DFT results

Compound, Symmetry, Functional, Cell volume V (Z = 1) [Å³], Volume per atom [Å³]
tetragonal Sr2PdLi, P4/mmm, AM05, 120.8, 30.20